DFT results

Task: estimate the r2SCAN+rVV10 with HSE06 band edges result for the point defect Sb(Te) in Al2Te5 (#12) (site 2a at 0 0 0, in the growth that favours it most).
Answer: defect formation enthalpy with the Fermi energy at midgap 0.75 eV